First-principles data

At the r²SCAN level, SrAu2Sn2 in P-1 shows a unit-cell volume (5 atoms) of 127.5 Å³.
At the LDA level, TaVSi4 in P6222 shows a unit-cell volume of 237.8 Å³, a number of formula units Z of 3 and a volume per atom of 13.21 Å³.
According to r2SCAN+SOC, Sc3C2 in R-3c has a unit-cell volume (hexagonal axes, 30 atoms) of 457.2 Å³.
At the LDA level, Pb2Bi2STe4 in R3m shows a unit-cell volume (hexagonal axes) of 856.5 Å³ and a number of atoms in the cell of 27.
At the LDA+U level, Mg3Mn2HgS6 in P3m1 (remark: not the ground state) shows a unit-cell volume of 268.4 Å³ and a number of formula units Z of 1.
At the SevenNet-l3i5 (machine-learned potential) level, GeSi3O8 in Immm shows a unit-cell volume of 201.6 Å³, a number of atoms in the cell of 24 and a volume per atom of 8.399 Å³.
According to r²SCAN, InN in F-43m has a unit-cell volume (Z = 4) of 125.3 Å³.
According to LDA, Ba2ScRuO6 in Fm-3m (remark: not the ground state; doubtful) has a unit-cell volume (40 atoms) of 513.1 Å³ and a volume per atom of 12.83 Å³.
At the PET-MAD-S 1.6 (machine-learned potential) level, Zn4Be3Se3Te4 in R3m shows a unit-cell volume (hexagonal axes) of 986.0 Å³ and a number of atoms in the cell of 42.
According to PET-OMat-S (machine-learned potential), BaCuZn2 in R3m has a unit-cell volume (hexagonal axes) of 289.4 Å³ and a number of atoms in the cell of 12.
At the r²SCAN level, CuGaI4 in I-4 shows a unit-cell volume of 454.2 Å³ and a number of formula units Z of 2.
At the r²SCAN level, La2ScZrNi4 in Pmm2 shows a unit-cell volume of 157.6 Å³ and a number of atoms in the cell of 8.
At the r2SCAN+rVV10 level, NaMgBi in P4/nmm shows a unit-cell volume (Z = 2) of 170.0 Å³.
According to HSE06, LaAuGa2 in R-3m has a unit-cell volume (hexagonal axes) of 268.1 Å³, a number of formula units Z of 3 and a volume per atom of 22.34 Å³.
According to PBEsol, HfTi2In in P4/mmm has a unit-cell volume of 74.21 Å³ and a number of formula units Z of 1.
At the r²SCAN level, YMg5Pt6 in P2/m shows a unit-cell volume (Z = 1) of 197.8 Å³.